1. CuIn4AlSe8 (P-42m): r2SCAN+rVV10 percent a-axis strain at 1% volumetric strain 0.34, percentage change in lattice constant c for a volume change of 1% 0.33
2. VRh (Cmmm): DFT (r2SCAN) percent a-axis strain at 1% volumetric strain 0.32, percent change in lattice parameter b per 1% change in volume 0.32, percentage change in lattice constant c for a volume change of 1% 0.35
3. Nb2BN (Cmcm, No. 63): DFT (r2SCAN) percent a-axis strain at 1% volumetric strain 0.34, percent change in lattice parameter b per 1% change in volume 0.34, percentage change in lattice constant c for a volume change of 1% 0.31
4. BiAuS2 (R-3m): r2SCAN+rVV10 percent a-axis strain at 1% volumetric strain 0.57, percentage change in lattice constant c for a volume change of 1% -0.13
5. Y5Ir3 (P6_3/mcm, No. 193): DFT (r2SCAN) percent a-axis strain at 1% volumetric strain 0.26, percentage change in lattice constant c for a volume change of 1% 0.48
6. Mg2TaN3 (C2/m, No. 12): DFT (r2SCAN) percent a-axis strain at 1% volumetric strain 0.32, percent change in lattice parameter b per 1% change in volume 0.31, percentage change in lattice constant c for a volume change of 1% 0.38
7. VOCl (Pmmn, No. 59): r2SCAN+U+rVV10 percent a-axis strain at 1% volumetric strain 0.09, percent change in lattice parameter b per 1% change in volume 0.06, percentage change in lattice constant c for a volume change of 1% 0.84
8. beta-CoSO4: r2SCAN+U percent a-axis strain at 1% volumetric strain 0.11, percent change in lattice parameter b per 1% change in volume 0.45, percentage change in lattice constant c for a volume change of 1% 0.44
9. Sr4Hf3O10 (I4/mmm): DFT (r2SCAN) percent a-axis strain at 1% volumetric strain 0.32, percentage change in lattice constant c for a volume change of 1% 0.35